TiCuAg (space group I4mm) by SCAN+rVV10 (remark: another spin order may be lower) => total spin moment 0.59 μB/formula unit
Cs3Bi2PuTe6 (space group C2/m) by r²SCAN+rVV10 => net magnetic moment 5.00 μB/formula unit
Ca2CdSb2 (space group Cmc21) by r²SCAN => magnetic moment 0.00 μB per formula unit
ferberite (FeWO4) (space group P2/c) by B3LYP (remark: in its own antiferromagnetic order) => magnetic moment 0.00 μB per formula unit